Crystal  Space group  System  Theory  Remark  Result
rhombohedral In₄Pd₃Pt  R3, #146  palladium-site copper, site fraction 1/12  DFT (r2SCAN)  doubtful  density of states within about 0.4 eV of the Fermi level 0.213 states/eV per atom
Pd7AuIn4  P-6m2  on the lattice of Ni7AuIn4  DFT-PBEsol  -  density of states within about 0.4 eV of the Fermi level 0.317 states/eV per atom
monoclinic Ga₆N₃P₂As  Pm, #6  neutral gallium vacancy (site 4 of 6), periodic cell with 24 atoms  hybrid DFT (HSE06)  -  density of states within about 0.4 eV of the Fermi level 0.105 states/eV per atom
Cu2O3  Cmmm  -  GAM  -  density of states within about 0.4 eV of the Fermi level 0.605 states/eV per atom; spin polarisation near the Fermi level -8.89 %; largest spin moment on one atom 0.360 μB
tetragonal CdZn₃Au₂Pd₆  I4mm, #107  -  r2SCAN+rVV10  -  density of states within about 0.4 eV of the Fermi level 0.233 states/eV per atom
rhombohedral Co₂Mn₃Te₆  R3̄, #148  -  DFT-PBEsol  -  density of states within about 0.4 eV of the Fermi level 0.787 states/eV per atom; spin polarisation near the Fermi level -10.36 %; shear modulus (Hill average) 37.05 GPa; Young's modulus (Hill average) 93.33 GPa; elastic constant C11 102.6 GPa; elastic constant C12 35.01 GPa
hexagonal CuSrP  P6̄m2, #187  neutral helium interstitial, periodic cell with 24 atoms  MS-PBEl  -  density of states within about 0.4 eV of the Fermi level 0.189 states/eV per atom
tetragonal In₂ZnRh₄Fe  P4/mmm, #123  neutral indium vacancy (site 1 of 2), periodic cell with 32 atoms  r2SCAN+rVV10  -  density of states within about 0.4 eV of the Fermi level 0.378 states/eV per atom; spin polarisation near the Fermi level -14.78 %; net spin moment of the cell 19 μB; largest spin moment on one atom 3.542 μB
monoclinic GaBPSb  Cm, #8  -  r2SCAN+SOC  -  density of states within about 0.4 eV of the Fermi level 0.058 states/eV per atom
Si5C  P-6m2  -2% uniaxial strain along [1-100]  WC  -  density of states within about 0.4 eV of the Fermi level 0.132 states/eV per atom
Ti2Co2Ni2GaAl  P-4m2  neutral Co vacancy, 32-atom cell  DFT (r2SCAN)  -  density of states within about 0.4 eV of the Fermi level 0.335 states/eV per atom; spin polarisation near the Fermi level 56.99 %; net spin moment of the cell 12.99 μB; largest spin moment on one atom 1.449 μB
fluorite-type Sn₂Pt  Fm3̄m, #225  platinum-site iron, site fraction 1/8  DFT (r2SCAN)  doubtful  density of states within about 0.4 eV of the Fermi level 0.307 states/eV per atom
tetragonal PdMgSrGe₂  I4̄m2, #119  -  MS-B86bl  -  density of states within about 0.4 eV of the Fermi level 0.365 states/eV per atom
orthorhombic Cu₂CeLa₃O₈  Amm2, #38  -  BEEF-vdW  doubtful: the average over energy may be far from the value at the Fermi level itself, and can even change the other way  density of states within about 0.4 eV of the Fermi level 0.754 states/eV per atom
ScTiAl6  P4/mmm  neutral Al-on-Ti antisite, 64-atom cell  r2SCAN+D3(BJ)-ATM  -  density of states within about 0.4 eV of the Fermi level 0.382 states/eV per atom
cubic Au₇Pd  Fm3̄m, #225  gold-site silver (next to 12 Au), 14.3% Ag doping  DFT (r2SCAN)  -  density of states within about 0.4 eV of the Fermi level 0.295 states/eV per atom
tetragonal Zn₂CuPt₉  P4/mmm, #123  neutral copper-on-platinum antisite (site 1 of 4), periodic cell with 48 atoms  hybrid DFT (HSE06)  -  density of states within about 0.4 eV of the Fermi level 0.602 states/eV per atom
tetragonal Mn₂CaP₂  I4/mmm, #139  non-spin-polarized  DFT (LDA)  -  density of states within about 0.4 eV of the Fermi level 0.997 states/eV per atom
monoclinic Y₁₀PN  P2/m, #10  -  vdW-DF3-opt1  -  density of states within about 0.4 eV of the Fermi level 1.189 states/eV per atom
tetragonal Pt₁₀Mn₂AsP  I4/mmm, #139  opposite spins on successive (101) layers  DFT (r2SCAN)  -  density of states within about 0.4 eV of the Fermi level 0.501 states/eV per atom; largest spin moment on one atom 4.329 μB; energy relative to the ferromagnetic start 68.88 meV per Mn atom
tetragonal InRhV  P4/nmm, #129  -  optPBE-vdW  doubtful  density of states within about 0.4 eV of the Fermi level 0.816 states/eV per atom
trigonal Nb₃ZrS₈  P3̄m1, #164  -  HSE06+D3(BJ)  -  density of states within about 0.4 eV of the Fermi level 0.352 states/eV per atom; shear modulus (Hill average) 47.02 GPa; Young's modulus (Hill average) 110.8 GPa; elastic constant C11 192.2 GPa; elastic constant C12 34.01 GPa; elastic constant C13 11.70 GPa
Mo  -  strontium at a substitutional site, 6.25% Sr doping  DFT (LDA)  -  density of states within about 0.4 eV of the Fermi level 0.639 states/eV per atom
trigonal Mo₂WTaP₄  P3m1, #156  -  hybrid DFT (HSE06)  -  density of states within about 0.4 eV of the Fermi level 0.325 states/eV per atom
Sc4Au2TlCd  P4/mmm  1 + 1 superlattice  hybrid DFT (HSE06)  -  density of states within about 0.4 eV of the Fermi level 0.522 states/eV per atom
monoclinic Sn₄Ga₃AlTe₄  Pm, #6  -  r2SCAN+D3(BJ)  -  density of states within about 0.4 eV of the Fermi level 0.087 states/eV per atom; shear modulus (Hill average) 15.05 GPa; Young's modulus (Hill average) 38.01 GPa; highest zone-centre vibration of the computed cell 334.6 cm⁻¹; energy of mixing from GaSnTe and AlSnTe in the R-3m structure -1.266 meV/atom; Poisson's ratio (Hill average) 0.263
tetragonal Pt₂RhSc  P4/mmm, #123  -  r2SCAN+SOC  -  density of states within about 0.4 eV of the Fermi level 0.750 states/eV per atom
FeCoPt2Ni2  P-6m2  1 + 1 superlattice  DFT (r2SCAN)  -  density of states within about 0.4 eV of the Fermi level 0.709 states/eV per atom; spin polarisation near the Fermi level -61.30 %; largest spin moment on one atom 3.324 μB
La3ZnCdSn2  Imm2  -  DFT-PBEsol  -  density of states within about 0.4 eV of the Fermi level 0.901 states/eV per atom; shear modulus (Hill average) 25.89 GPa; Young's modulus (Hill average) 67.35 GPa; highest zone-centre vibration of the computed cell 211.9 cm⁻¹; Poisson's ratio (Hill average) 0.301; longitudinal speed of sound in a polycrystal 3.623 km/s
CaRh3O4  Pm-3n  B substituting for O, 1 in 16  hybrid DFT (HSE06)  -  density of states within about 0.4 eV of the Fermi level 0.413 states/eV per atom
orthorhombic Co₆Mn₅Si  Immm, #71  neutral silicon-on-manganese antisite (site 1 of 3), periodic cell with 24 atoms  DFT (r2SCAN)  -  density of states within about 0.4 eV of the Fermi level 0.513 states/eV per atom; spin polarisation near the Fermi level 68.94 %; net spin moment of the cell 39 μB; largest spin moment on one atom 3.272 μB